First-principles data

Calculations on P-31c Ti6O(0001) on P6322 BaAl2O4(0001) with r²SCAN+rVV10 yield a d_min (film–substrate) of 2.02 Å and an interface dipole of 1.88 eV.
Calculations on Sc2MgN [P63/mmc] ((0001) biaxial strain, ε = +1.5%) with DFT-HSE06 yield a computed band gap of 0.0 eV.